DFT results

Task: estimate the r2SCAN result for Hf3Cu2Zn4 [C2/m].
Answer: field gradient Vzz (Cu) 5.03 ×10²¹ V/m², field gradient's asymmetry (Cu) 0.10, quadrupole coupling size (Cu) 26.7 MHz and highest NQR line (Cu) 13.4 MHz

Q: What does PBEsol give for the (11-20) SrPdF6 surface [R-3m] (3.6 Å slab)?
A: The surface ionization energy is 8.11 eV.

Task: estimate the r2SCAN result for La3Co7Al2 [R-3m].
Answer: volume 16.3 Å³/atom

Task: estimate the r2SCAN+U result for FeVO4·H2O [P-1].
Answer: elastic constant (C45) 1.6 GPa, elastic constant (C46) -2.2 GPa and elastic constant (C56) -0.5 GPa

Q: What does r2SCAN give for CsTl(HF2)2 [I422]?
A: The energy above hull is 15 meV/atom, the cohesive energy is 3.48 eV/atom, the density is 5.13 g/cm³ and the formation energy with spin-orbit coupling is -2.083 eV/atom.

Task: estimate the r2SCAN result for SrIn2PbCl6 [R3].
Answer: volume 33.7 Å³/atom

Q: What does r2SCAN+rVV10 give for C7H15B10N [P-1]?
A: The mean Bader charge (C) is -0.23 e, the mean Bader charge (H) is -0.36 e, the mean Bader charge (B) is 0.84 e and the mean Bader charge (N) is -1.30 e.

Q: What does r2SCAN+U give for Fe5Nb(PO4)6 [P1]?
A: The energy above hull is 26 meV/atom and the density is 3.52 g/cm³.

Task: estimate the HSE06 result for K2AsP2 [Fmmm].
Answer: computed least direct gap 1.15 eV and computed band gap with spin-orbit coupling 1.15 eV

Task: estimate the r2SCAN+rVV10 result for BaAl2S4 [Cccm] (at T = 300 K).
Answer: cubic forces at classical thermal displacements percent of harmonic 17, four phonon percent of heat carrying phonons scattering 7 and tunnelling percent of conductivity 3

Q: What does r2SCAN with HSE06 band edges give for a silicon vacancy in BaY2Si2O7F2 [P-1] (Wyckoff 2i, x = 0.27, y = 0.93, z = 0.22, growth conditions giving the defect its lowest formation energy) (remark: further charges may be stable)?
A: The formation energy with Fermi level at valence band top (charge -4) is 17.52 eV.

Task: estimate the r2SCAN+rVV10 result for Ge3Br5F [Cm].
Answer: nearest neighbours (Ge–F) 1.82 Å and nearest neighbours (Ge–Br) 2.48 Å

Task: estimate the r2SCAN result for Mg2BN2Cl [Pbca].
Answer: rms displacement at 298 K (Mg, a) 0.097 Å, rms displacement at 298 K (Mg, b) 0.110 Å, rms displacement at 298 K (Mg, c) 0.113 Å, rms displacement at 298 K (B, a) 0.091 Å, rms displacement at 298 K (B, b) 0.085 Å and rms displacement at 298 K (B, c) 0.084 Å

Task: estimate the r2SCAN+U result for LiCd2MoF8 [Cmmm].
Answer: field gradient Vzz (Mo) -2.78 ×10²¹ V/m², field gradient's asymmetry (Mo) 0.58, quadrupole coupling size (Mo) 1.48 MHz and highest NQR line (Mo) 0.419 MHz

Task: estimate the PET-OMAD-S (machine-learned potential) result for ordered CsMg0.5Cd0.5As [P-4m2].
Answer: bulk modulus 23 GPa

Task: estimate the HSE06 result for the (10-1) surface of C16H12CdCl2N4O2 [C2/c] (ending in H over H (out of CH), half a plane of C, C (out of CH), H (out of CH), half a plane of C, C (out of CH), H and C, from the bulk band edges).
Answer: surface ionization energy 5.89 eV

Q: What does r2SCAN shifted to the HSE06 gap give for Li3CeSc2Se6 [C2/m]?
A: The computed onset above band gap is 0.53 eV, the onset of direct absorption at 10 per μm is 4.84 eV, the direct absorption at 589 nm is 0.00 per μm and the efficiency of an ideal solar cell 0.5 μm thick by direct absorption is 4.8 %.

Q: What does r2SCAN give for AmZnSbO [P4/nmm]?
A: The reflectance (450 nm) is 33 %, the reflectance (550 nm) is 33 %, the reflectance (633 nm) is 30 % and the reflectance (650 nm) is 29 %.

Task: estimate the HSE06 result for Mg2CdS3 [Cmc21].
Answer: computed least direct gap 3.70 eV and computed band gap with spin-orbit coupling 3.67 eV

Task: estimate the r2SCAN+rVV10 result for C8H20Cu3N2O14P4 [P-1].
Answer: elastic constant (C44) 26.3 GPa, elastic constant (C55) 14.5 GPa, elastic constant (C66) 15.2 GPa, elastic constant (C14) 2.9 GPa, elastic constant (C15) -2.8 GPa and elastic constant (C16) -3.4 GPa

Task: estimate the r2SCAN result for the (10-17) surface of Sr3Cd2As2Se2 [R-3m].
Answer: surface energy 0.43 J/m2

Q: What does r2SCAN give for the (100) BaLa2O2 surface [I4/mmm] (8.3 Å slab)?
A: The work function is 2.29 eV.

Q: What does r2SCAN give for Al2Se5 [I4/m] (-0.5% biaxial strain in the (001) plane)?
A: The lowest optical phonon at the zone centre (negative if imaginary) is 95.70 cm⁻¹, the mean electronic relative permittivity is 8.274, the long-wavelength refractive index (mean over directions) is 2.876 and the birefringence (extraordinary less ordinary index) is -0.731.

Task: estimate the HSE12s result for V6MnIn [Pm-3].
Answer: density of states within about 0.4 eV of the Fermi level 0.809 states/eV per atom